Computed values

1. layered LiCoO2, element: Li: r2SCAN+U, harmonic single-axis r.m.s. atomic displacement √⟨u²⟩ of Li at T = 298 K (r2SCAN with Hubbard U) 0.107 Å